DFT results

Calculations on SnHfSr<sub>2</sub>O<sub>6</sub> in Pmna with MACE-MPA-0 (machine-learned potential) yield a unit-cell volume of 276.0 Å³ and a number of atoms in the cell of 20. Calculations on GaIn<sub>4</sub>P<sub>2</sub>As<sub>3</sub> in Cm with PBEsol yield a unit-cell volume of 517.4 Å³ and a number of formula units Z of 2. With RPBE, we obtain for IrMo in P-3m1 a unit-cell volume (Z = 4) of 123.3 Å³. Calculations on Zn<sub>2</sub>Mg<sub>5</sub>LiRbTe<sub>8</sub> in Cm with HSEsol yield a unit-cell volume (Z = 2) of 1280 Å³ and a volume per atom of 37.64 Å³.